Computed values

Ca2Pd2Al2SiGe (space group Pm), 2 + 2 superlattice
functional: DFT-r2SCAN
density of states within about 0.4 eV of the Fermi energy: 0.417 states/eV per atom

cubic ordered Hf₀.₅Zr₀.₅Mo₂ (space group F-43m, no. 216)
functional: DFT-r2SCAN
density of states within about 0.4 eV of the Fermi energy: 0.548 states/eV per atom
highest Γ-point phonon frequency of the simulation cell: 327.5 cm-1

ZrTa4Nb3N8 (space group P3m1), S substituting for N (site 6 of 8), 3.12% S
functional: DFT-HSE06
density of states within about 0.4 eV of the Fermi energy: 0.143 states/eV per atom

Ag2InSbSe4 (space group Cmme)
functional: DFT-r2SCAN
density of states within about 0.4 eV of the Fermi energy: 0.212 states/eV per atom
energy relative to the ordered I-4m2 structure: -2.872 meV per atom

La4Ni8CuAgSb6 (space group I-42m)
functional: DFT-PBEsol
density of states within about 0.4 eV of the Fermi energy: 0.566 states/eV per atom

MnAu5 (space group Pmmn), +2.4% biaxial strain in the (100) plane
functional: DFT-PBEsol
density of states within about 0.4 eV of the Fermi energy: 0.391 states/eV per atom
spin polarisation of the electronic states near the Fermi level: -25.30 %
maximum local spin moment: 3.963 μ_B
average of the two in-plane principal stresses (tension taken as positive): 2.020 GPa

trigonal N1 Sc1 Zr1 (space group P3m1, no. 156), O substitutional on N, sublattice concentration 1/9
functional: DFT-r2SCAN
density of states within about 0.4 eV of the Fermi energy: 0.706 states/eV per atom

monoclinic ordered Hf₂.₅Ti₁.₅Ta₃ (space group Pm, no. 6), same cell size and shape as Hf₅Ti₃Mo₆
functional: DFT-r2SCAN
density of states within about 0.4 eV of the Fermi energy: 1.144 states/eV per atom

hexagonal Hf1 N6 Nb2 Zr3 (space group P-6m2, no. 187)
functional: DFT-HSE06
density of states within about 0.4 eV of the Fermi energy: 0.285 states/eV per atom

trigonal Ca3 Ge2 In4 (space group P31m, no. 157), neutral interstitial Ge, supercell size: 27 atoms
functional: r2SCAN+SOC
density of states within about 0.4 eV of the Fermi energy: 0.337 states/eV per atom

Ti5SbP2 (space group I4/mcm), Cl substituting for P, 25% Cl
functional: DFT-HSE06
density of states within about 0.4 eV of the Fermi energy: 0.384 states/eV per atom

monoclinic Co5 Fe2 Ni5 (space group C2/m, no. 12), (010) plane strained biaxially by -0.5%
functional: DFT-PBEsol
density of states within about 0.4 eV of the Fermi energy: 1.054 states/eV per atom
spin polarisation of the electronic states near the Fermi level: -54.80 %
maximum local spin moment: 2.643 μ_B
strain energy: 0.465 meV per atom
average of the two in-plane principal stresses (tension taken as positive): -1.456 GPa

hexagonal Al6 Ga2 Mn1 (space group P-62m, no. 189), ordered P-62m structure with 67% unlike-atom pairs
functional: SOGGA
remark: not the ground state; doubtful
density of states within about 0.4 eV of the Fermi energy: 0.446 states/eV per atom
ΔE relative to the P-62m ordered structure (0% unlike pairs): 82.30 meV per atom

orthorhombic In1 N1 Ti3 (space group Cmmm, no. 65), neutral interstitial N, supercell size: 30 atoms
functional: BEEF-vdW
density of states within about 0.4 eV of the Fermi energy: 0.686 states/eV per atom

monoclinic B2 Ba2 Cl1 O6 Yb1 (space group P2₁/m, no. 11)
functional: DFT-r2SCAN
density of states within about 0.4 eV of the Fermi energy: 0.973 states/eV per atom

monoclinic Pd1 Sb4 Si2 Ti8 (space group C2, no. 5)
functional: HISS
density of states within about 0.4 eV of the Fermi energy: 0.557 states/eV per atom

Cd3Sn3Se5Te (space group P3m1), on the lattice of Cd3Zn3Se5Te
functional: r2SCAN+SOC
density of states within about 0.4 eV of the Fermi energy: 0.297 states/eV per atom

tetragonal Al2 Ni1 Rh3 (space group P4/mmm, no. 123)
functional: DFT-HSE06
density of states within about 0.4 eV of the Fermi energy: 0.285 states/eV per atom
spin polarisation of the electronic states near the Fermi level: -47.84 %
maximum local spin moment: 1.278 μ_B

cubic Ga1 Sb1 (space group Pa-3, no. 205)
functional: PBEsol+D3(BJ)
density of states within about 0.4 eV of the Fermi energy: 0.186 states/eV per atom

MnSn2TaO8 (space group Cmmm)
functional: DFT-PBEsol
density of states within about 0.4 eV of the Fermi energy: 0.186 states/eV per atom
spin polarisation of the electronic states near the Fermi level: 97.99 %
maximum local spin moment: 3.378 μ_B

TiSi5Mo2Ru4 (space group I4/mmm)
functional: WC
density of states within about 0.4 eV of the Fermi energy: 0.515 states/eV per atom

trigonal Bi2 Pd6 Sb1 Sr3 (space group P-3m1, no. 164), neutral Sb-on-Bi antisite, supercell size: 36 atoms
functional: DFT (LDA)
density of states within about 0.4 eV of the Fermi energy: 0.346 states/eV per atom

cubic Au1 Sb1 Sn1 (space group F-43m, no. 216)
functional: AM05
density of states within about 0.4 eV of the Fermi energy: 0.370 states/eV per atom

Nb2IrRh (space group P4/mmm)
functional: DFT-HSE06
density of states within about 0.4 eV of the Fermi energy: 0.669 states/eV per atom
G_Hill: 98.90 GPa
aggregate Young's modulus Y (VRH): 264.0 GPa
C11: 334.9 GPa
C12: 249.8 GPa
C13: 194.8 GPa